Computed values

* Pd5SiZn in P4/mmm: DFT (r2SCAN) formation energy per atom -0.51 eV atom⁻¹